Calculations on CeSF (P4/nmm) with DFT (r2SCAN) yield an effective density of valence states at 300 K of 1.2e+20 per cm³, a distance to the next valence band of its spin of 0.02 eV and a distance to the valence top of the other spin of 1.58 eV.
Calculations on MnCoTl₂Cl₆ (P-1) with r2SCAN+U yield an effective density of valence states at 300 K of 5.4e+20 per cm³, a distance to the next valence band of its spin of 0.00 eV and a distance to the valence top of the other spin of 0.20 eV.